{"compound": "Pr2NiO4", "space_group": "I4/mmm, tetragonal", "method": "r2SCAN+U", "highest spin magnetic moment μ_spin in any atom-centred sphere with 4f moments left out [μB]": 1.59}